Computed values

r²SCAN+rVV10 predicts that PaSBr$_3$ [#12] has a mean Bader basin volume V$_{Bader}$ of Pa of 19.0 Å^3, a mean Bader basin volume V$_{Bader}$ of S of 30.3 Å^3 and a mean Bader basin volume V$_{Bader}$ of Br of 33.5 Å^3.